First-principles data

r2SCAN predicts that trigonal YbMg2RuH8 (P-3m1) has a ⟨V_Bader⟩(Yb) of 16.7 Å³, a ⟨V_Bader⟩(Mg) of 5.5 Å³, a ⟨V_Bader⟩(Ru) of 17.2 Å³ and a ⟨V_Bader⟩(H) of 8.4 Å³.
r2SCAN predicts that hexagonal diyttrium carbide (P6_3/mmc) has a shortest Y–C distance of 2.47 Å.
r²SCAN+rVV10 predicts that the (103) face of orthorhombic KPbBi (Pnma) (remark: may be polar) has an E_surf of 0.32 J m-2.
r2SCAN predicts that PdAuSe2 (R-3m) has a Bader partial charge averaged over Pd sites of 0.31 e, a Bader partial charge averaged over Au sites of 0.01 e and a Bader partial charge averaged over Se sites of -0.16 e.
HSE06 predicts that the (100) surface of Ti5PtZn2 (I4/mmm) (5.7 Å film) has a DOS within ~0.2 eV of E_F of 0.961 states/eV per atom.
r2SCAN gives Ba2Sb2O7 (Imma) an energy above the convex hull of 19 meV atom⁻¹, a cohesive energy per atom of 4.88 eV atom⁻¹, a crystallographic density D_x of 6.42 g/cc and a formation enthalpy with spin-orbit coupling of -2.235 eV atom⁻¹.
r²SCAN shifted to the HSE06 gap predicts that rhombohedral Ga3Sn(BO3)4 (R32) has a static refractive index n(0) of 2.17, an electronic dielectric constant of 4.73, a n at 589 nm of 1.67, an optical anisotropy Δn in the long-wavelength limit of 0.276, a birefringence at a wavelength of 589 nm of 0.092 and a direct absorption onset at α = 1 μm⁻¹ of 1.34 eV.
r2SCAN predicts that Co3B7O13Br (Cc) has a B_0 of 147 GPa.
r2SCAN gives monoclinic La2Ni2Ga (C2/c) a ⟨V_Bader⟩(La) of 22.6 Å³, a ⟨V_Bader⟩(Ni) of 17.9 Å³ and a ⟨V_Bader⟩(Ga) of 21.3 Å³.
HSE06 gives tetragonal BaTc2F11 (I4/mcm) a calculated minimum direct band gap of 0.64 eV.
r²SCAN+U predicts that trigonal ZnCoPuO6 (P-31c) has an electric field gradient (EFG) V_zz at zinc nuclei of -0.63 ×10²¹ V/m², a η_Q(Zn) of 0.00, an absolute value of the nuclear quadrupole coupling constant of zinc of 1.87 MHz, a highest ν_NQR(Zn) of 0.561 MHz, an electric field gradient (EFG) V_zz at cobalt nuclei of -2.74 ×10²¹ V/m² and a η_Q(Co) of 0.00.
MACE-MPA-0+D3(BJ) (machine-learned potential) gives trigonal ordered GaSe0.5S0.5 (P3m1) a volume of 23.4 A^3/atom.